Simulation summary

formula	symmetry	functional	result
Sc15InW16N48	R3, no. 146	r2SCANh	cell volume (hexagonal axes) 2767 Å³; number of formula units Z 3
CaSc2Pt3	P4/mmm, no. 123	DFT (r2SCAN)	cell volume (6 atoms) 113.6 Å³